| crystal | symmetry | case | method | remark | result |
|---|---|---|---|---|---|
| Sc4Zn2Al5 | P2/m | - | DFT-r2SCAN | - | mean Sc Bader volume 12.2 Å3; mean Zn Bader volume 21.4 Å3; mean Al Bader volume 22.2 Å3 |
| YMgGa | P6_3/mmc | - | DFT-r2SCAN | the magnetic order is undecided | maximum local magnetic moment 0.16 Bohr magnetons; volume magnetization μ_0M 0.05 T; spin polarization ratio at the Fermi energy (absolute value) 5 % |
| Ag2HgGeTeSe3 | Cm | n-type carriers | r2SCAN+SOC | The undoped crystal's own electrons and holes change the coefficient by 10 μV/K or more up to 10¹⁸ per cm³ at 300 K, up to 10¹⁹ at 600 K and up to 10¹⁹ at 900 K, and the second set's often at heavier doping and lower temperature too. Those values hang on the gap, and on giving electrons and holes the same relaxation time. r2SCAN usually makes a gap too narrow. HSE06 gives these bands a gap of 0.35 eV | thermoelectric power at 600 K and a carrier density of 1e+18 cm⁻³ -44 μV K⁻¹; thermoelectric power at 600 K and a carrier density of 1e+19 cm⁻³ -83 μV K⁻¹; thermoelectric power at 600 K and a carrier density of 1e+20 cm⁻³ -88 μV K⁻¹ |
| PtPuBr6 | C2/m | - | r2SCAN+rVV10 | - | enthalpy of formation -1.0 eV atom⁻¹ |
| K3FeO3 | C2/m | - | r2SCAN+U | - | electron occupation of the 3p subshell per potassium atom 5.9; mean energy of the filled potassium 3p states measured from the valence band edge -13.19 eV; electron occupation of the 3d subshell per iron atom 5.8; mean energy of the filled iron 3d states measured from the valence band edge -4.85 eV; electron occupation of the 2p subshell per oxygen atom 5.2; mean energy of the filled oxygen 2p states measured from the valence band edge -1.77 eV |
| strontium cyanate (SrC2O2N2) | R3c | holes | HSE06+SOC | - | thermoelectric power at 600 K and a carrier density of 1e+18 cm⁻³ 790 μV K⁻¹; thermoelectric power at 600 K and a carrier density of 1e+19 cm⁻³ 591 μV K⁻¹; thermoelectric power at 600 K and a carrier density of 1e+20 cm⁻³ 392 μV K⁻¹; thermoelectric power at 600 K and a carrier density of 1e+21 cm⁻³ 186 μV K⁻¹ |
| Y2CoAuC | P4/mmm | - | DFT-r2SCAN | - | enthalpy of formation -0.6 eV atom⁻¹ |
| BaIn2Bi | Cmcm | - | r2SCAN+rVV10 | - | theoretical electronic band gap 0.0 eV |
| NaAcTe2 | R-3m | - | r2SCAN+rVV10 | - | effective mass of electrons 0.45 m_e |
| ZnNi2AsO6 | P1 | - | r2SCAN+U | - | m_h* (11° from b*) 4.8 m_e; hole mass 12° off the c-axis 5.2 m_e; valence-band hole effective mass at an angle of 5° to a 19 m_e |
| Zr2WSi2 | P4/mbm | - | DFT-r2SCAN | - | bulk modulus K 181 GPa |
| Mg3Pd | P6_3cm | - | DFT-r2SCAN | - | density of states at the Fermi energy 0.46 per eV per atom |